First-principles data

1. NaNbO3 [Pm-3m], at 8 GPa: WC computed E_g 1.71 eV; vs measured: NaNbO3 (cubic perovskite, Pm-3m) at ambient pressure: band gap 3.29 eV
2. ZrNb2AlB8 [P6/mmm]: r2SCAN meta-GGA N(E_F) 0.22 per eV per atom